Simulation summary

* Nb3Sb2Te5 in I-43m: r2SCAN (remark: signs depend on the cell's orientation) piezoelectric strain coefficient (d14) -0.7 pC/N
* Y6Zn2S3 in #12: r2SCAN volume 24 Å³/atom
* Sr2Pd3O8 in #166, calculated at 600 K: r2SCAN lattice thermal conductivity within one 100 nm grain (a) 7.2 W/(m K), lattice thermal conductivity within one 100 nm grain (b) 7.2 W/(m K), lattice thermal conductivity within one 100 nm grain (c) 4.3 W/(m K)
* Ni2ScGeO6 in #1: r²SCAN+U Neel temperature 90 K, mean field temperature 139 K, Curie Weiss temperature 58 K, magnon bandwidth 89 meV, fastest magnon speed 7.8 km/s, slowest magnon speed 5.6 km/s
* Lu2CoGa8 in #123: r2SCAN volume 17 Å³/atom
* ordered Sc0.125Al0.875N in #8, native Al interstitial, in the growth regime where the defect forms most readily: r²SCAN with HSE06 band edges formation energy with Fermi level at valence band top (charge +1) 3.47 eV, formation energy with Fermi level at valence band top (charge 0) 7.81 eV, formation energy with Fermi level at valence band top (charge -2) 17.90 eV, formation energy with Fermi level at valence band top (charge -3) 23.73 eV
* La5YMg2 in #139: r2SCAN (remark: elastically unstable) elastic constant (C11) 32.2 GPa, elastic constant (C12) 36.5 GPa, elastic constant (C13) 24.5 GPa, elastic constant (C33) 41.4 GPa, elastic constant (C44) 23.8 GPa, elastic constant (C66) 32.7 GPa
* zinc telluride (ZnTe), Zn vacancy neighboring a Zn vacancy: HSE06 (remark: the host may rearrange around v_Zn–v_Zn(0); v_Zn–v_Zn can rearrange into a lower defect; shallow levels aren't counted) highest stable charge 0 e